DFT results

| formula | space group | method | result |
|---|---|---|---|
| tetragonal Mg2RhHg2 | I4/mmm | DFT (r2SCAN) | unscreened plasma energy of free electrons 6.26 eV; least unscreened plasma energy over polarisations 5.78 eV; lowest plasmon 7.43 eV; plasmonic quality −ε1/ε2 at 633 nm 0.73; sunlight absorbed by an opaque piece 29 %; daylight through a 10 nm film 23 % |
| orthorhombic RbCuSb2Se4·H2O | Pnma | DFT (r2SCAN) | field gradient Vzz (H) 3.89 ×10²¹ V/m²; field gradient's asymmetry (H) 0.14; quadrupole coupling size (H) 0.269 MHz; highest NQR line (H) 0.211 MHz |
| UFe2B6 | Immm | DFT (r2SCAN) | formation energy -0.45 eV per atom |
| monoclinic YBiS3 | P21/m | r²SCAN+rVV10 | bulk modulus 35 GPa |
| NaLiRuCl6 | P-31c | DFT (r2SCAN) | electron mass (in the ab plane) 20 m_e; electron mass (along c) 14 m_e |
| YSc3Fe8 | R3m | DFT (r2SCAN) | field gradient Vzz (Y) -1.28 ×10²¹ V/m²; field gradient's asymmetry (Y) 0.00 |
| monoclinic Fe7Al3 | C2/m | r²SCAN+rVV10, with independent particles | film's extinction coefficient k at 365 nm 2.52; film's refractive index n at 365 nm 2.08 |
| orthorhombic VFeCoIr | Pmmm | r²SCAN + spin-orbit coupling | spin magnetisation 0.64 T |